MACE-MPA-0 (machine-learned potential) gives Ba2In2O5 (P4/mmm) a unit-cell volume (9 atoms) of 155.4 Å³ and a volume per atom of 17.26 Å³.